{"formula": "Al5Ta4", "sg": "I4/mmm, No. 139", "xc": "DFT-r2SCAN", "energy above hull [meV/atom]": 56, "cohesive energy [eV/atom]": 5.81, "states at Fermi level [per eV per atom]": 0.34, "unenhanced Sommerfeld coefficient [mJ/(mol K²)]": 7.20, "density [g/cm³]": 9.71, "formation energy with spin-orbit coupling [eV/atom]": -0.286}